Computed values

At the r²SCAN with HSE06 band edges level, Co on Si's site in 4H-SiC (space group P63mc) (site 2b at 1/3 2/3 0.25, in the growth that favours it most) shows a formation energy at the VBM for charge state +1 of 2.52 eV, a formation energy at the VBM for charge state 0 of 3.84 eV, a formation energy at the VBM for charge state -1 of 5.57 eV and a formation energy at the VBM for charge state -2 of 7.79 eV.